Simulation summary

r2SCAN+U gives CrSi2O5 (No. 74) a total magnetic moment of 0.00 μB/formula unit.
r2SCAN gives SrCo3Ga2 (P6/mmm) (remark: doubtful) a M_tot of 3.59 μB per formula unit.